filled skutterudite SnCo<sub>4</sub>Sb<sub>12</sub> | r²SCAN | unscreened plasma energy of free electrons 2.94 eV | lowest plasmon 16.53 eV | sunlight absorbed by an opaque piece 43 % | daylight through a 10 nm film 10 % | mean interband ε2 from 800 to 2500 nm 24
monoclinic Pt<sub>8</sub>Pd<sub>2</sub>Co [C2/m] | r²SCAN | magnetisation 0.34 T | spin polarisation at Fermi level -12 %
TiSiO4 [F-43m] | r²SCAN | mean electron effective mass 3.84 electron masses
orthorhombic Li<sub>5</sub>SbS<sub>4</sub>Cl<sub>2</sub> [Amm2] | r²SCAN | mean Bader basin volume (Li) 3.8 Å³ | mean Bader basin volume (Sb) 18.4 Å³ | mean Bader basin volume (S) 33.9 Å³ | mean Bader basin volume (Cl) 33.5 Å³